Simulation summary

ScTiRh2SbTe(112) [P-4m2, #115]; r2SCAN; surface energy γ: 1.35 J/m2
ZnBeTe2(320) [Pna21, #33]; r2SCAN+rVV10; surface energy γ: 0.46 J/m2
Dy2Pd2In [P4/mbm], (100) surface, ending in half a plane of In over Pd; r2SCAN; surface energy γ: 1.33 J/m2
Hf4NbC5(10-11) [R-3m, #166], top layer half a layer of C, then Hf, C, Hf, C and Nb; r2SCAN; surface energy γ: 3.57 J/m2
indium(I) chloride(131) [Cmcm, #63]; r2SCAN (remark: perhaps lowered by a distortion); surface energy γ: 0.11 J/m2
Ti3Zn2N(111) [P4132, #213]; r2SCAN+rVV10; surface energy γ: 2.35 J/m2
Mg2HgCdS4(100) [Pmm2, #25]; r2SCAN; surface energy γ: 0.51 J/m2
CrB3(10-14) [R-3m, #166], no spin; r2SCAN; surface energy γ: 2.38 J/m2